crystal, symmetry, theory, result
AlRh, I41/amd, DFT (r2SCAN), unit cell volume 109.8 Å³; number of atoms in the cell 8
TiTa₂Ge₂Si₄, "C222, #21", MACE-MPA-0 (machine-learned potential), unit cell volume (18 atoms) 268.5 Å³